{"compound": "HfRaTe3", "space_group": "Cmcm", "method": "r²SCAN+rVV10", "net magnetic moment [μB/formula unit]": 0.00}
{"compound": "6H-AlCaSi", "method": "r2SCAN meta-GGA", "net magnetic moment [μB per formula unit]": 0.00}
{"compound": "MnNb2O6", "space_group": "C2/m", "method": "PBEsol+SOC", "remark": "other calculations of this phase find no net moment", "magnetic moment [μB per formula unit]": 5.00}
{"compound": "CrKRb2H6", "space_group": "Fm-3m", "method": "r2SCAN meta-GGA", "net moment per formula unit [μB]": 0.00}
{"compound": "clinopyroxene CoCaSi2O6", "method": "r²SCAN+rVV10", "magnetic moment [μB per formula unit]": 0.00}
{"compound": "Sn2NiLi2", "space_group": "I41/amd", "method": "r2SCAN meta-GGA", "net magnetic moment [μB per formula unit]": 0.00}
{"compound": "InZr2Sc", "space_group": "P4/mmm", "method": "r2SCAN meta-GGA", "net moment [μB/formula unit]": 0.00}
{"compound": "RuV15", "space_group": "Pm-3m", "method": "r2SCAN meta-GGA", "magnetic moment per formula unit [μB]": 3.0}
{"compound": "Pt2MgTm2", "space_group": "P4/mbm", "method": "GGA-PBE", "remark": "4f moments left out", "total magnetic moment [μB per formula unit]": 0.00}
{"compound": "YHF2", "space_group": "P21/m", "method": "HSE06 hybrid DFT", "total moment μ_tot [μB per formula unit]": 0.00}
{"compound": "Ni4CuPt2Rh", "space_group": "I4/mmm", "method": "LDA+SOC", "magnetic moment per formula unit [μB]": 0.30}
{"compound": "PdRh2Co", "space_group": "I-4m2", "method": "SCAN", "remark": "another spin order may be lower", "magnetic moment per formula unit [μB]": 3.96}